{"formula": "TaMoRu2Ni2Si6", "sg": "Cm, #8", "xc": "MACE-MPA-0 (machine-learned potential)", "conventional cell volume [Å³]": 366.0, "number of formula units Z": 2, "volume per atom [Å³]": 15.25}
{"formula": "KAs4O6Br", "sg": "P6/mmm, #191", "xc": "SevenNet-l3i5 (machine-learned potential)", "cell volume (Z = 1) [Å³]": 229.4, "volume per atom [Å³]": 19.11}
{"formula": "SbF3", "sg": "Ama2", "xc": "r2SCANh", "unit cell volume [Å³]": 262.4, "number of atoms in the cell": 16, "volume per atom [Å³]": 16.40}
{"formula": "Fe3Pb", "sg": "P6_3/mmc, #194", "xc": "DFT-PBEsol", "unit cell volume (Z = 2) [Å³]": 114.2, "volume per atom [Å³]": 14.27}
{"formula": "C17H14Cl2N2O2", "sg": "P-1, #2", "xc": "r2SCAN+rVV10", "unit cell volume [Å³]": 726.7, "number of atoms in the cell": 74, "volume per atom [Å³]": 9.820}
{"formula": "GdOS", "sg": "Cmce, #64", "xc": "DFT-r2SCAN", "unit-cell volume [Å³]": 412.8, "number of atoms in the cell": 24, "volume per atom [Å³]": 17.20}
{"formula": "Cs2RbSn2Br7", "sg": "I4/mmm, #139", "xc": "r2SCAN+rVV10", "unit cell volume [Å³]": 965.5, "number of formula units Z": 2, "volume per atom [Å³]": 40.23}
{"formula": "LuOBiS2", "sg": "P4/nmm, #129", "xc": "SevenNet-0+D3(BJ) (machine-learned potential)", "cell volume [Å³]": 204.8, "number of formula units Z": 2}